DFT results

compound & symmetry & case & functional & result \\
\hline
CdSnSbP(110) & #9 & terminated by a half layer of Sb, with Cd beneath and, on the other side, terminated by a half layer of Sb, with Cd, Sb and Sn beneath & r²SCAN+rVV10 & average surface energy 0.63 J m⁻²; mean tensile surface stress τ (in-plane average) 1.7 N/m \\
Ni3Cu intermetallic & #187 & (0001) surface plane, Ni-terminated, with Ni and Ni beneath and, on the other side, Cu-terminated, with Ni beneath & r2SCAN meta-GGA & average surface energy 1.83 J m⁻²; mean tensile surface stress τ (in-plane average) 2.1 N/m \\
Co5Ge3 & Cmmm & (001) surface, ending in Co2Ge2 over Co3Ge and, on the other side, ending in Co3Ge over Co2Ge2 & r2SCAN meta-GGA & average surface energy 1.68 J m⁻²; mean tensile surface stress τ (in-plane average) 3.7 N/m \\
Sc6In2O (scandium indium oxide) & #225 & (111) surface plane, O-terminated, with Sc3In beneath and, on the other side, Sc3In-terminated, with Sc3In beneath & r2SCAN meta-GGA & average surface energy 1.12 J m⁻²; mean tensile surface stress τ (in-plane average) 0.2 N/m \\
LaRhSi3 & I4mm & (001) surface, ending in La over Si and, on the other side, ending in Rh over 2 Si & r2SCAN meta-GGA & average surface energy 1.61 J m⁻²; mean tensile surface stress τ (in-plane average) 1.0 N/m \\
PbZr3O8 (lead zirconium oxide) & #121 & (001) surface plane, terminated by 2 O, with 2 Zr beneath and, on the other side, terminated by 2 O, with PbZr beneath & r2SCAN meta-GGA & average surface energy 1.15 J m⁻²; filled surface-state level above Ev 0.57 eV; unoccupied surface-state depth (Ec − Ess) 0.44 eV; mean tensile surface stress τ (in-plane average) 2.4 N/m \\
ZrNiGa2 intermetallic & #107 & (101) surface plane, terminated by 3 Zr, with 2 Ni beneath and, on the other side, Ni-terminated, with Ga beneath & r2SCAN meta-GGA & average surface energy 1.80 J m⁻²; mean tensile surface stress τ (in-plane average) 2.8 N/m \\
MgMnV(PO4)2F2(001) & #2 & terminated by a half layer of MgMn, with O beneath & r2SCAN meta-GGA & average surface energy 1.11 J m⁻²; mean tensile surface stress τ (in-plane average) -0.5 N/m \\